Computed values

At the DFT (r2SCAN) level, a neutral Ag-on-Au antisite in AuAgIn (I4mm) (27-atom cell) shows a mean outward shift of the defect site's first shell of neighbours of 0.005 Å and a largest shift of a host atom of 0.057 Å.